When the Bi(0001)/Ta2O5(100) interface is calculated with r²SCAN+rVV10, the vertical distance across the interface is 2.65 Å.

We ran DFT (PBEsol) on Nb1 Si1 Y1 (I4/mmm) and found that its minimum optical phonon frequency ω_min at the Γ point (imaginary modes negative) is 116.3 cm-1.

We ran r2SCAN meta-GGA on 193Ir Mössbauer spectroscopy of Al12 Ir1 Sc4 (Im-3m) and found that its Ir isomer shift relative to Ir metal is 0.58 mm/s and its quadrupole splitting ΔEQ of Ir is 0.00 mm/s.

When non-crystalline As43Sb19Se38 is calculated with r²SCAN+rVV10 (remark: a learned potential made the glass), the ρ is 4.911 g cm⁻³, the tensile modulus is 19.572 GPa, the average coordination number Z is 2.663, the average bond length d_avg is 2.548 Å and the formation energy is -0.023 eV atom⁻¹.